Computed values

Q: What does PBEsol give for VGe2 in I4/mmm?
A: The cell volume V (6 atoms) is 85.70 Å³ and the volume per atom is 14.28 Å³.

Task: estimate the PET-OMAD-S (machine-learned potential) result for K2ScTlI6 in R3.
Answer: unit cell volume (hexagonal axes) 1289 Å³ and number of atoms in the cell 30

Q: What does r2SCAN give for Ca2(CN2)Cl2 in C2/m?
A: The volume of the unit cell (14 atoms) is 255.8 Å³.

Q: What does rVV10 give for Mg2Sn2Se3Te in Amm2?
A: The volume of the unit cell (16 atoms) is 445.2 Å³.

Task: estimate the r2SCAN+D3 result for helvite (Be3Mn4Si3O12S) (remark: D3 may have made this false).
Answer: volume of the unit cell 557.5 Å³ and number of atoms in the cell 46

Task: estimate the PET-OMat-S (machine-learned potential) result for MgCdPbGeO6 in R3.
Answer: unit cell volume (hexagonal axes, Z = 3) 362.5 Å³

Task: estimate the LDA result for Mg2ZrN2 in P-3m1.
Answer: cell volume V 66.45 Å³ and number of atoms in the cell 5

Task: estimate the EAM (force field) result for Ti4Mo3 in R-3m.
Answer: unit cell volume (hexagonal axes) 353.1 Å³ and number of atoms in the cell 21

Q: What does PET-OMat-S (machine-learned potential) give for ZrMnCoGe in F-43m?
A: The unit-cell volume is 219.5 Å³ and the number of atoms in the cell is 16.

Q: What does PBEsol give for NaZrPO5 in C2/c?
A: The volume of the conventional unit cell (Z = 4) is 411.2 Å³ and the volume per atom is 12.85 Å³.

Task: estimate the r2SCAN+D3(BJ) result for ScSeCl in Pmmn.
Answer: conventional cell volume (Z = 2) 147.6 Å³ and volume per atom 24.61 Å³

Q: What does rev-vdW-DF2 give for AlB5N6 in Cm?
A: The cell volume is 208.0 Å³, the number of atoms in the cell is 24 and the volume per atom is 8.665 Å³.

Task: estimate the PBEsol result for BaH2 in Pnma.
Answer: unit-cell volume 210.0 Å³ and number of formula units Z 4

Task: estimate the r2SCAN+U result for Fe2Nb2O7 in Imm2.
Answer: unit cell volume (22 atoms) 288.0 Å³

Q: What does Tersoff (force field) give for Si3Ge5 in P-43m?
A: The cell volume V is 172.8 Å³, the number of formula units Z is 1 and the volume per atom is 21.60 Å³.

Q: What does r2SCAN+rVV10 give for La4GeS3 in R-3m?
A: The volume of the conventional unit cell (hexagonal axes, Z = 3) is 642.0 Å³.

Task: estimate the r2SCAN+rVV10 result for Cs2NaBi in F-43m.
Answer: cell volume (Z = 4) 663.7 Å³

Task: estimate the r2SCAN result for SrRh3BAs in Cmcm.
Answer: cell volume (Z = 4) 409.7 Å³

Q: What does r2SCAN-L give for CaCu2O3 in Cmmm?
A: The volume of the conventional unit cell is 143.3 Å³ and the number of atoms in the cell is 12.

Task: estimate the HSE06 result for CuAlSn in F-43m.
Answer: unit cell volume (Z = 4) 225.6 Å³

Q: What does MACE-MPA-0 (machine-learned potential) give for TiRh5Zn2 in I4/mmm?
A: The unit cell volume (16 atoms) is 227.2 Å³.

Q: What does r2SCAN+rVV10 give for Sn2Sb2O5 in P21/c?
A: The cell volume V is 1095 Å³ and the number of atoms in the cell is 72.

Q: What does PBE give for Ti2TaWN2 in P4mm?
A: The unit-cell volume is 74.90 Å³, the number of atoms in the cell is 6 and the volume per atom is 12.48 Å³.

Q: What does PBEsol give for Ni in Fm-3m?
A: The volume of the conventional unit cell is 41.47 Å³, the number of atoms in the cell is 4 and the volume per atom is 10.37 Å³.

Task: estimate the r2SCAN result for Ti3Co2 in P4/mmm.
Answer: unit cell volume (10 atoms) 140.6 Å³

Q: What does r2SCAN give for GaTi3N4 in I4/mmm?
A: The unit cell volume is 152.5 Å³ and the number of atoms in the cell is 16.

Q: What does r2SCAN+U give for Ac2Al2VO7Br in P4bm?
A: The volume of the unit cell (26 atoms) is 399.4 Å³.

Task: estimate the r2SCAN+rVV10 result for CsBe4As3 in R-3m.
Answer: volume of the conventional unit cell (hexagonal axes, 24 atoms) 443.0 Å³

Task: estimate the r2SCAN+rVV10 result for Ba2BiInTe5 in Cmc2_1.
Answer: conventional cell volume (Z = 4) 1324 Å³ and volume per atom 36.78 Å³

Task: estimate the r2SCAN result for BaCdZnO3 in Pmmn.
Answer: volume of the unit cell (Z = 2) 175.8 Å³

Task: estimate the LDA result for Laves phase CsBi2.
Answer: unit cell volume 879.8 Å³ and number of formula units Z 8

Task: estimate the r2SCAN result for NaLa2TlSe4 in P2/m.
Answer: unit cell volume (8 atoms) 246.7 Å³ and volume per atom 30.84 Å³